DFT-PBE gives BrCuTe2 (P21/c) a unit cell volume of 511.1 Å³, a number of atoms in the cell of 16 and a volume per atom of 31.94 Å³.

TM gives B2BaGa2Se7 (R32) a unit cell volume (hexagonal axes, Z = 3) of 1163 Å³.

DFT-r2SCAN gives Zr2(BO4)(AsO4) (I-4m2) a unit cell volume (Z = 2) of 256.6 Å³.

DFT-r2SCAN gives BeCdHgTe4Zn (I-4) a unit cell volume (16 atoms) of 476.8 Å³ and a volume per atom of 29.80 Å³.

PET-OMat-S (machine-learned potential) gives Ir2Ta (Cmmm) a unit cell volume (12 atoms) of 186.2 Å³.

DFT-PBEsol gives Cl2Zn (Pna21) a unit cell volume of 304.2 Å³ and a number of formula units Z of 4.

DFT-r2SCAN gives delta-Al3Ni2 a unit cell volume of 67.60 Å³ and a number of atoms in the cell of 5.

DFT (LDA) gives Ga2SiTe (P3m1) a unit cell volume (Z = 1) of 100.6 Å³.

DFT-PBEsol predicts that B2CaNi2 (C2/c) has a unit cell volume (Z = 4) of 238.4 Å³.

DFT-PBEsol gives Mg3SSe2 (I-4m2) a unit cell volume of 298.6 Å³ and a number of atoms in the cell of 12.

DFT-r2SCAN gives CrPd2Zn (Fmmm) a unit cell volume (Z = 4) of 231.1 Å³.

DFT-r2SCAN gives MnSn2 (I4/mcm) a unit cell volume of 253.9 Å³, a number of formula units Z of 4 and a volume per atom of 21.16 Å³.